Computed values

## Zn₃SeS₂ (#9), Se_S, lattice site 4a (0.39 0.25 0.63), growth environment most favourable for its incorporation
r2SCAN with HSE06 band edges results
ΔE_f(q = 0) with the Fermi energy at the VBM: -0.01 eV

## CuLaCaS₃ (#63)
BEEF-vdW results
ΔE_f: -1.74 eV/atom

## Ga₄NiHf (#63)
r2SCAN results
magnitude of e²qQ/h at the Ni site: 6.48 MHz
highest ν_NQR(Ni): 3.25 MHz

## Mg5SeS4 (I4/mmm), interstitial S
r2SCAN with HSE06 band edges results
(2+/+) level relative to the valence band maximum: 0.23 eV
(2+/+) level's depth below the conduction band minimum: 3.29 eV
(+/0) level relative to the valence band maximum: 0.81 eV
(+/0) level's depth below the conduction band minimum: 2.71 eV

## Th3P4-type Nd₃Te₄
r2SCAN+D4 results
ΔE_f: -1.70 eV/atom

## Li2PdAl (F-43m)
PBEsol results
ρ(300 K): 7.3 uOhm cm

## C₁₉H₁₅ClN₂O (#2)
r2SCAN+rVV10 results
first-neighbor distance r(C–H): 1.08 Å
first-neighbor distance r(C–N): 1.29 Å
minimum C–C interatomic distance: 1.36 Å
first-neighbor distance r(C–O): 1.36 Å
minimum N–N interatomic distance: 1.36 Å
first-neighbor distance r(C–Cl): 1.74 Å

## Sc5Pd4Ag (P4/mmm)
r2SCAN results
absorptive part of the interband relative permittivity at 0.5 eV: 20
absorptive part of the interband relative permittivity at 0.75 eV: 11
absorptive part of the interband relative permittivity at 1 eV: 17
absorptive part of the interband relative permittivity at 1.25 eV: 9.7
absorptive part of the interband relative permittivity at 1.5 eV: 6.6
absorptive part of the interband relative permittivity at 2 eV: 4.9